DFT results

When the Cu3Pd3Pt (0001) surface (R-3) (slab thickness = 8.7 Å) is calculated with PBEsol+DMFT, the coefficient of the T-linear term in the electronic heat capacity is 16.023 mJ/(mol K²).

When Zr2Si2TeS (P4mm) is calculated with DFT-r2SCAN, the formation energy relative to the convex hull is 35 meV per atom, the E_coh per atom is 5.42 eV per atom, the total density of states (TDOS) at E_F is 0.12 per eV per atom, the bare Sommerfeld coefficient is 1.68 mJ/(mol K²), the volumetric mass density is 5.53 g cm⁻³ and the ΔE_f with SOC is -1.091 eV per atom.

When AlFeSi (Cmce) is calculated with PBEsol+DMFT at 600 K with a fixed double counting, the relative DMFT spectral weight of the magnetic ions at the poorer gap edge (taken as 0 for no gap or a gap set by a wide band) is 0.00 % and the electronic heat capacity coefficient by DMFT is 18.3 mJ/(mol K²).

When AuSn2 in which Pt and Bi respectively replace 2 of 8 Au and 3 of 16 Sn atoms is calculated with DFT-r2SCAN, the relative formation volume ΔV_f/V_elements is -0.05 %, the enthalpy of formation is -0.2154 eV/atom and the energy above the convex hull of competing phases is 0.0277 eV/atom.

When MnSr2S3 (Pnma) is calculated with DFT-r2SCAN, the C_V at 50 K is 42.6 J/(mol K), the C_V at 100 K is 92.4 J/(mol K), the C_V at 200 K is 129.6 J/(mol K), the C_V at 298 K is 139.8 J/(mol K), the C_V at 600 K is 147.0 J/(mol K) and the C_V at 1000 K is 148.8 J/(mol K).

We ran DFT-r2SCAN on Rh6La3Ge5 (Pmmn) and found that its formation energy relative to the convex hull is 35 meV per atom, its E_coh per atom is 5.48 eV per atom, its total density of states (TDOS) at E_F is 0.40 per eV per atom, its bare Sommerfeld coefficient is 13.3 mJ/(mol K²) and its volumetric mass density is 8.70 g cm⁻³.

When the Al4Cr2Zr (101) surface (I4/mmm) (slab thickness = 3.9 Å) is calculated with PBEsol+DMFT, the coefficient of the T-linear term in the electronic heat capacity is 7.686 mJ/(mol K²).

When Ti0.56Al0.44O1.78 glass is calculated with r²SCAN+rVV10 (remark: a learned potential made the glass), the vibrational entropy (300 K) is 1.82 k_B per atom and the ZPE is 81.9 meV per atom.

We ran DFT-r2SCAN on SrAgGe2 (P21/m) and found that its formation energy relative to the convex hull is 41 meV per atom, its E_coh per atom is 3.52 eV per atom, its total density of states (TDOS) at E_F is 0.24 per eV per atom, its bare Sommerfeld coefficient is 2.24 mJ/(mol K²) and its volumetric mass density is 6.12 g cm⁻³.

We ran DFT-r2SCAN on half-Heusler LiCdAs (F-43m) and found that its C_V at 50 K is 23.1 J/(mol K), its C_V at 100 K is 46.5 J/(mol K), its C_V at 200 K is 64.8 J/(mol K), its C_V at 298 K is 69.9 J/(mol K), its C_V at 600 K is 73.5 J/(mol K) and its C_V at 1000 K is 74.4 J/(mol K).

When AuCu6Pd (P-6m2) is calculated with DFT-r2SCAN, the formation energy relative to the convex hull is 16 meV per atom, the E_coh per atom is 3.92 eV per atom, the total density of states (TDOS) at E_F is 0.27 per eV per atom, the bare Sommerfeld coefficient is 5.04 mJ/(mol K²), the volumetric mass density is 11.19 g cm⁻³ and the ΔE_f with SOC is -0.069 eV per atom.

We ran DFT-r2SCAN on Ag2NiMg5 (Pbam) and found that its formation energy relative to the convex hull is 50 meV per atom, its E_coh per atom is 2.48 eV per atom, its total density of states (TDOS) at E_F is 0.37 per eV per atom, its bare Sommerfeld coefficient is 6.96 mJ/(mol K²) and its volumetric mass density is 4.61 g cm⁻³.

When Zr5GeBi2 (Pbam) is calculated with DFT-r2SCAN, the formation energy relative to the convex hull is 89 meV per atom, the E_coh per atom is 5.14 eV per atom, the total density of states (TDOS) at E_F is 0.63 per eV per atom, the bare Sommerfeld coefficient is 11.84 mJ/(mol K²), the volumetric mass density is 8.54 g cm⁻³ and the ΔE_f with SOC is -0.500 eV per atom.

We ran PBEsol+DMFT on gamma-CuTi (-3% equibiaxial strain in (110)) and found that its coefficient of the T-linear term in the electronic heat capacity is 3.050 mJ/(mol K²). Experiment gives unstrained Cu0.5Ti0.5 (alloy, amorphous) a Sommerfeld coefficient of 4.24 mJ/(mol K²) (melt-spun ribbon, pulse calorimetry).

When ordered Cs0.25K0.25Na0.5Li3SiO4 (I4/m) is calculated with DFT-r2SCAN, the S_vib at 50 K is 9.9 J/(mol K), the S_vib at 100 K is 36.9 J/(mol K), the S_vib at 200 K is 98.1 J/(mol K), the S_vib at 298 K is 154.8 J/(mol K), the S_vib at 600 K is 282.6 J/(mol K) and the S_vib at 1000 K is 389.7 J/(mol K).

When Ti0.61Zr0.39O2 glass is calculated with r²SCAN+rVV10 (remark: a learned potential made the glass), the vibrational entropy (300 K) is 2.12 k_B per atom and the ZPE is 72.4 meV per atom.